Calculated properties

PBEsol+DMFT at 600 K with a fixed double counting gives orthorhombic FeNbMo2Se8 (Pmm2, orthorhombic) a magnetic ions' share of the states at the poorer edge of the gap by DMFT, taken as 0 if there is no gap or a wide band sets it of 0.0 % and an electronic heat capacity coefficient by DMFT of 8.4 mJ/(mol K²).
PET-OMAD, quasi-harmonic to first order, at constant pressure (on a structure that the potential relaxed and DFT didn't) gives tetragonal SrS3 (P-421m, tetragonal) a heat capacity at constant pressure at 300 K by a learned potential of 94.4 J/(mol K).
PBEsol, harmonic predicts that hexagonal Ti2SiC (P63/mmc, hexagonal) (element: Si) has a ratio of the lowest phonon gap's upper edge to its lower (1 if there is no gap) by PBEsol of 1.41, a zero-point energy by PBEsol of 67.5 meV per atom, a vibrational entropy at 298 K by PBEsol of 70.4 J/(mol K), a mean frequency of Si's vibrations by PBEsol of 238 cm⁻¹, a mean force constant of Si by PBEsol of 112 N/m and a root-mean-square displacement of Si along one axis at 0 K by PBEsol of 0.0551 Å.
a learned potential, harmonic, on a structure that the potential relaxed and DFT didn't predicts that hexagonal HfIrGe (P-62m, hexagonal) has a ratio of the lowest phonon gap's upper edge to its lower (1 if there is no gap) by a learned potential of 1.06, a zero-point energy by a learned potential of 28.6 meV per atom and a vibrational entropy at 298 K by a learned potential of 108.6 J/(mol K).
Experiment gives CoCO3 (R-3c) a standard entropy of 89 J/(mol K) (298 K). harmonic phonons (r2SCAN+U, with PBE+U's Born charges) gives spherocobaltite (CoCO3) a vibrational entropy at 298 K by r2SCAN+U of 74.0 J/(mol K), a lowest phonon among the waves that double the cell (negative if imaginary) by r2SCAN+U of 118 cm⁻¹, a ratio of the lowest phonon gap's upper edge to its lower (1 if there is no gap) by r2SCAN+U of 1.72, a highest phonon at Γ without the LO shift by r2SCAN+U of 1411 cm⁻¹, a most imaginary phonon (negative, or 0 if there is none) by r2SCAN+U of 0 cm⁻¹ and a lowest optical phonon at Γ (negative if imaginary) by r2SCAN+U of 177 cm⁻¹.
PET-OMAD-S (machine-learned potential) predicts that trigonal K2PdC2 (P-3m1, trigonal) has a lowest optical phonon at the zone centre (negative if imaginary) of 48.80 cm⁻¹, a mean linear thermal expansion coefficient at 300 K of 21.75 10⁻⁶/K, a thermal expansion coefficient across the c axis at 300 K of 37.13 10⁻⁶/K, a thermal expansion coefficient along the c axis at 300 K of -9.000 10⁻⁶/K, a mean Grüneisen parameter at 300 K of 1.147 and a heat capacity at constant pressure at 300 K of 107.70 J/(mol K).
PET-OMat, quasi-harmonic to first order, at constant pressure, on a structure that the potential relaxed and DFT didn't predicts that hexagonal YbAuHg (P-62m, hexagonal) has a heat capacity at constant pressure at 300 K by a learned potential of 77.4 J/(mol K).
a learned potential, harmonic, at constant volume, on a structure that the potential relaxed and DFT didn't gives orthorhombic CsON3H2 (Pnma, orthorhombic) a harmonic heat capacity at 298 K by a learned potential of 108.5 J/(mol K).
PET-OMat, quasi-harmonic to first order, at constant pressure (on a structure that the potential relaxed and DFT didn't) predicts that rhombohedral Al3VO7 (R3m, rhombohedral) has a heat capacity at constant pressure at 300 K by a learned potential of 190 J/(mol K).
PET-OMAD, quasi-harmonic to first order, at constant pressure (on a structure that the potential relaxed and DFT didn't) gives cubic TiTa2Re (Fm-3m, cubic) a heat capacity at constant pressure at 300 K by a learned potential of 96.0 J/(mol K).
GGA-PBEsol gives rhombohedral Ti2AlB6 (R-3m, rhombohedral) a mean linear thermal expansion coefficient at 300 K of 5.837 10⁻⁶/K, a mean Grüneisen parameter at 300 K of 1.405, a heat capacity at constant pressure at 300 K of 135.45 J/(mol K) and an entropy at 298.15 K of 89.784 J/(mol K).
PET-OMAD-S (machine-learned potential) gives BaHI (P4/nmm) an entropy at 298.15 K of 108.84 J/(mol K).
PBEsol, harmonic, at constant volume gives cubic Mg16ZrAl12 (I-43m, cubic) a harmonic heat capacity at 298 K by PBEsol of 667 J/(mol K).
PET-OMAD-S (machine-learned potential) predicts that cubic Ga4PN3 (P-43m, cubic) has a mean linear thermal expansion coefficient at 300 K of 5.811 10⁻⁶/K, a mean Grüneisen parameter at 300 K of 1.021, a heat capacity at constant pressure at 300 K of 156.40 J/(mol K) and an entropy at 298.15 K of 157.84 J/(mol K).
GGA-PBEsol predicts that cubic La4BiSb3 (Pm-3m, cubic) has a mean linear thermal expansion coefficient at 300 K of 10.32 10⁻⁶/K, a mean Grüneisen parameter at 300 K of 1.463, a heat capacity at constant pressure at 300 K of 197.92 J/(mol K) and an entropy at 298.15 K of 352.96 J/(mol K).
PET-MAD, harmonic (on a structure that the potential relaxed and DFT didn't) gives CsBiSc2Se6 (Cm) a ratio of the lowest phonon gap's upper edge to its lower (1 if there is no gap) by a learned potential of 1.07, a zero-point energy by a learned potential of 23.7 meV per atom, a vibrational entropy at 298 K by a learned potential of 415 J/(mol K) and a harmonic heat capacity at 298 K by a learned potential of 240 J/(mol K).